Computed values

| Compound | Symmetry | measured | Theory | Remark | Result |
|---|---|---|---|---|---|
| melt-quenched amorphous Hf0.78Zr0.22O2 | - | - | r2SCAN+rVV10 | a learned potential made the glass | vibrational entropy at 300 K 2.39 k_B per atom; zero-point energy 67.8 meV atom⁻¹ |
| Mo2Co21B6 | Fm-3m | - | DFT (r2SCAN) | - | vib. entropy (50 K) 20 J/(mol K); vib. entropy (100 K) 133 J/(mol K); vib. entropy (200 K) 409 J/(mol K); vib. entropy (298 K) 632 J/(mol K); vib. entropy (600 K) 1090 J/(mol K); vib. entropy (1000 K) 1447 J/(mol K) |
| Sc2Ni | P-62m | Sc2Ni (fcc, Fd-3m): Sommerfeld coefficient 14.4 mJ/(mol K²) | DFT (r2SCAN) | - | hull distance 43 meV atom⁻¹; cohesive energy Ec 4.53 eV per atom; DOS at the Fermi level 1.13 per eV per atom; band-structure Sommerfeld coefficient γ_band 7.95 mJ/(mol K²); D_calc 4.38 g/cc |
| F4MoNa2O2 | P21/c, No. 14 | - | DFT (r2SCAN) | - | molar heat capacity at constant volume at 50 K 41.4 J/(mol K); molar heat capacity at constant volume at 100 K 96.3 J/(mol K); molar heat capacity at constant volume at 200 K 157.5 J/(mol K); molar heat capacity at constant volume at 298 K 183.6 J/(mol K); molar heat capacity at constant volume at 600 K 210.6 J/(mol K); molar heat capacity at constant volume at 1000 K 218.7 J/(mol K) |